AlAu4Mn in C2/m by r2SCAN => average QTAIM atomic volume of Mn 10.9 Å^3, average QTAIM atomic volume of Au 20.5 Å^3, average QTAIM atomic volume of Al 6.5 Å^3
Ir5LaSi2 in Immm by r2SCAN => ε2^inter(3 eV) 14, ε2^inter(5 eV) 8.0
half-Heusler BiIrHf in F-43m by HSE06 => atomic volume 21.8 Å^3/atom
AuLaBa2O6 in Fm-3m, mobile holes (h⁺) by r2SCAN + spin-orbit coupling => peak relaxation-time-normalized power factor at room temperature 13 ×10¹⁰ W/(m K² s), peak relaxation-time-normalized power factor at 600 K 19 ×10¹⁰ W/(m K² s), peak relaxation-time-normalized power factor at 900 K 23 ×10¹⁰ W/(m K² s)